Calculated properties

When Rb3MgGe2Br9 in P-3m1 is calculated with HSE06 hybrid DFT, the calculated minimum direct energy gap is 2.57 eV and the calculated electronic band gap E<sub>g</sub> with SOC included is 2.48 eV. When Rb<sub>2</sub>AcNpTe<sub>4</sub> in #10 is calculated with r2SCAN+rVV10, the spacing between the uppermost valence band and the next one of like spin is 0.21 eV. We ran r2SCAN+rVV10 on CsRaVSe<sub>4</sub> in #11 and found that its average Bader volume per Cs atom is 38.4 Å^3, its average Bader volume per Ra atom is 31.1 Å^3, its average Bader volume per V atom is 10.7 Å^3 and its average Bader volume per Se atom is 38.6 Å^3. We ran PBEsol on HSE06 bands with spin–orbit coupling on ZnSiN2 in P3m1 (+0.75% uniaxial strain along [11-20]) and found that its direction-averaged μ<sub>e</sub> at 300 K is 492.7 cm² V⁻¹ s⁻¹, its electron mobility parallel to the applied stress at 300 K is 550.2 cm² V⁻¹ s⁻¹, its average electron mobility perpendicular to the stress at 300 K is 463.9 cm² V⁻¹ s⁻¹, its μ<sub>h</sub> (300 K, directional average) is 36.45 cm² V⁻¹ s⁻¹, its longitudinal hole mobility μ<sub>h</sub> (along the stress, T = 300 K) is 32.81 cm² V⁻¹ s⁻¹ and its average hole mobility perpendicular to the stress at 300 K is 38.27 cm² V⁻¹ s⁻¹. When C3H14Cl5N in Cc is calculated with r2SCAN+rVV10, the ∂E<sub>g</sub>/∂p is 55.1 meV/GPa, the calculated band gap volume deformation potential is -0.51 eV and the B is 9.2 GPa. When In<sub>2</sub>O<sub>3</sub> in #63 is calculated with evGW0@r2SCAN, the calculated smallest valence-to-conduction band gap at the same k-point is 1.715 eV. When In2O3 (cubic, Ia-3) is measured, the band gap is 2.8 eV (direct). When ordered Ti<sub>5</sub>Ta<sub>0.5</sub>Nb<sub>0.5</sub> in #12 ((001) biaxial strain, ε<sub>∥</sub> = +3.6%, ε<sub>⊥</sub> = 0) is calculated with HSE12s, the electronic density of states near the Fermi level (within about 0.4 eV) is 1.168 states/eV per atom. We ran r2SCAN+rVV10 with HSE06 band edges on antisite As on the Sb sublattice (As<sub>Sb</sub>) in ordered AlSb<sub>0.5</sub>As<sub>0.5</sub> in #122 (growth conditions giving the lowest defect formation energy) and found that its E<sub>form</sub> (E<sub>F</sub> at midgap) is 0.02 eV. When Be<sub>2</sub>Sn<sub>2</sub>P<sub>3</sub>Sb in #5 is calculated with PET-OMAD-S (machine-learned potential), the E<sub>f</sub> is -0.14 eV/atom. We ran optPBE-vdW on BaPdSe2 in Cmcm and found that its mean atomic volume is 29.2 Å^3/atom. We ran r2SCAN meta-GGA on HfZrAg<sub>2</sub>Sn<sub>4</sub> in #99 and found that its calculated density is 9.309 g cm⁻³, its average nearest-neighbor distance is 2.921 angstrom, its a is 4.172 angstrom, its lattice constant c is 9.841 angstrom and its avg. distance from Ag to its 12 NNs is 3.052 angstrom. When Cs2NaScCl6 double perovskite in Fm-3m (+2% biaxial strain in the (001) plane) is calculated with r2SCAN meta-GGA (remark: doubtful: the result may have an error that comes from the set-up or the analysis), the m<sub>e</sub>* is 3.54 mₑ.